| crystal | symmetry | system | functional | remark | result |
|---|---|---|---|---|---|
| Nd2O2S | P-3m1 | electrons | r2SCAN + SOC | - | Seebeck coefficient at 600 K and a carrier concentration of 1e+18 cm⁻³ -590 μV/K; Seebeck coefficient at 600 K and a carrier concentration of 1e+19 cm⁻³ -392 μV/K; Seebeck coefficient at 600 K and a carrier concentration of 1e+20 cm⁻³ -203 μV/K; Seebeck coefficient at 600 K and a carrier concentration of 1e+21 cm⁻³ -67 μV/K |
| La3PtCu3 | Imm2 | - | r²SCAN | - | Fermi-level density of states g(E_F) in the presence of SOC 0.84 per eV per atom; cohesive energy including spin-orbit coupling 4.50 eV atom⁻¹ |
| Ca2Fe3O8 | P-1 | (01-1) surface, ending in O over O and Ca | r2SCAN+U | - | site-projected magnetic moment of the outermost Fe atoms 2.94 μ_B |
| Al2 Ca1 O4 | #11 | substitutional zirconium impurity at the calcium site, 1 in 4 | r²SCAN | - | total spin magnetic moment of the cell 2 μ_B; maximum local spin moment 1.170 μ_B |
| Pt1 S5 Ta1 | #63 | - | r2SCAN + SOC | The undoped crystal's own electrons and holes change the coefficient by 10 μV/K or more up to 10²⁰ per cm³ at 300 K, up to 10²¹ at 600 K and up to 10²¹ at 900 K, and the second set's often at heavier doping and lower temperature too. Those values hang on the overlap, and on giving electrons and holes the same relaxation time. r2SCAN can close a real gap. HSE06 gives these bands no gap | Seebeck coefficient at zero doping and T = 300 K 4 μV/K |
| C | Fd-3m | N on C's site next to interstitial C | HSE06 | - | E_bind ((N_C–C_i)^{+} from N_C^{+} + C_i^{0}, energy released on pairing) 2.91 eV; E_bind ((N_C–C_i)^{0} from N_C^{0} + C_i^{0}, energy released on pairing) 5.62 eV; E_bind ((N_C–C_i)^{-} from N_C^{0} + C_i^{-}, energy released on pairing) 5.83 eV |
| ordered Hg0.5Cd0.5S | #156 | - | r2SCAN + SOC | The undoped crystal's own electrons and holes change the coefficient by 10 μV/K or more up to 10¹⁸ per cm³ at 600 K and up to 10¹⁹ at 900 K, and the second set's often at heavier doping and lower temperature too. Those values, of which some even have their sign reversed, hang on the gap, and on giving electrons and holes the same relaxation time. r2SCAN usually makes a gap too narrow. HSE06 gives these bands a gap of 1.17 eV | intrinsic S at T = 600 K (DOS scattering model) -443 μV/K; intrinsic S at T = 900 K (DOS scattering model) -283 μV/K |
| B2 Rh3 Sc1 | #191 | - | r²SCAN | - | energy above the convex hull 23 meV atom⁻¹; cohesive energy per atom 6.16 eV atom⁻¹; volumetric mass density 8.28 g/cc |
| ordered Ba0.5Ca0.5O | #123 | - | r²SCAN | - | bulk modulus 89 GPa |
| Hf2 Nb1 Te8 Ti1 | #1 | substitutional phosphorus impurity at the tellurium site (site 8 of 8), 1 in 16 | r2SCAN+D3(BJ) | - | lattice parameter a 3.822 Å; unit-cell parameter b 6.653 Å; unit-cell parameter c 13.86 Å; mean distance between the dopant and its 3 nearest neighbours 2.494 Å; change in average atomic volume -1.410 % |
| Au1 Cs1 I1 Rb1 | #216 | - | OFR2 | - | formation energy -1.0 eV atom⁻¹ |
| Pt1 S1 | #131 | -1.5% uniaxial strain along [100], other dimensions held | CHGNet 0.3.0 (machine-learned potential) | - | wavenumber of the lowest-lying optical phonon at the Brillouin zone centre (negative if imaginary) -151.0 cm-1 |
| Ga5 In4 Zn1 | #5 | - | r²SCAN | - | nearest-neighbour Ga–Ga distance 2.68 Å; minimum Zn–Ga interatomic distance 2.68 Å; minimum In–Ga interatomic distance 2.89 Å |
| O9 P3 Y1 | #20 | - | r²SCAN | - | formation energy -2.7 eV atom⁻¹ |
| Cr2 O10 Rb2 U1 | #2 | - | r²SCAN | - | single-crystal elastic constant C11 27.6 GPa; single-crystal elastic constant C12 13.6 GPa; single-crystal elastic constant C13 13.1 GPa; single-crystal elastic constant C22 44.7 GPa; single-crystal elastic constant C23 14.3 GPa; single-crystal elastic constant C33 43.3 GPa |
| Br4 Li1 Pu1 | #10 | - | r2SCAN+rVV10 | - | minimum Li–Br interatomic distance 2.79 Å; minimum Pu–Br interatomic distance 2.81 Å |
| amorphous Hf24.7Si8.7O66.7 | - | - | r2SCAN with HSE06's shift | a learned potential made the glass | theoretical Tauc gap energy E_T 5.720 eV; n at 633 nm 1.929 |
| Ba3 Nb1 O9 Sr1 Ta1 | #156 | - | PBEsol | - | directionally averaged hole effective mass (harmonic mean) 1.806 m0; highest zone-center phonon frequency of the computed cell 824.7 cm-1 |
| HfZrSi | Fmmm | - | r²SCAN | - | theoretical band gap E_g 0.0 eV |
| 1L WSe2 in contact with Ag(110) | - | - | r2SCAN+rVV10 with HSE06 band edges | this method failed a lab check: a barrier's change between two contacts, against spectra | n-type Schottky barrier 0.479 eV; p-type Schottky barrier 1.27 eV |
| In2 N1 O1 Sc4 Zr2 | #139 | - | LDA | - | formation energy -1.5 eV atom⁻¹ |
| Eu1 H3 Li1 | #221 | - | r²SCAN | - | volume-specific absorption cross-section σ_abs/V of a small sphere in H₂O (400–700 nm) 8.0 μm²/μm³; volume-specific absorption cross-section σ_abs/V of a small sphere in H₂O (700–1350 nm) 6.6 μm²/μm³ |
| SrTiSiO5 | C2/c | Sr vacancy | HSE06 | further charges may be stable | (4+/2+) charge transition level above the VBM 0.86 eV; (4+/2+) charge transition level below the CBM 3.67 eV; (2+/2-) charge transition level above the VBM 1.24 eV; (2+/2-) charge transition level below the CBM 3.28 eV |
| mullite-type Bi2Ga2Al2O9 | - | - | r2SCAN+U | - | shear modulus G 66 GPa; Young's modulus of elasticity 166 GPa |
| Ca2 Mg9 Sr1 | #166 | - | r²SCAN | - | formation energy -0.1 eV atom⁻¹ |
| Ca2 Mn1 O6 Rh1 | #11 | - | r2SCAN+U | - | product of resistivity and electron mean free path along the least favourable axis 79.6 ×10⁻¹⁶ Ω m²; spin polarization of the current 100 % |
| Pd5 Sn3 | #65 | - | r²SCAN | - | imaginary part of the dielectric constant due to interband transitions at 3 eV 10; imaginary part of the dielectric constant due to interband transitions at 5 eV 8.7 |
| ordered MgS0.5Se0.25Te0.25 | #38 | - | PBEsol | without LO-TO splitting | highest Γ-point phonon frequency 332 cm-1 |
| Mg2 S1 Se2 Zn1 | #36 | - | HSE06 | - | theoretical smallest direct gap 3.54 eV; theoretical fundamental gap including spin–orbit effects 3.47 eV |
| P2 Pt1 S6 | #5 | at 300 K | r2SCAN+rVV10 | - | phonon thermal conductivity in the a direction inside one 100 nm grain 6.9 W/(m·K); lattice thermal conductivity κ_L of an individual 100 nm crystallite along the b axis 6.8 W/(m·K); c-axis κ_ph within one 100 nm crystallite 1.6 W/(m·K) |
| Th2 Tl1 | #140 | - | r²SCAN | - | volume-specific absorption cross-section σ_abs/V of a small sphere in H₂O (400–700 nm) 16 μm²/μm³; volume-specific absorption cross-section σ_abs/V of a small sphere in H₂O (700–1350 nm) 3.8 μm²/μm³ |
| Ca2 Se4 Sn1 Sr1 | #10 | - | r2SCAN+rVV10 and r2SCAN | - | centre of the most intense infrared absorption band 171 cm-1; intensity of the strongest IR band 429 km/mol; total infrared absorption intensity 2631 km/mol; maximum polar LO phonon wavenumber 251 cm-1 |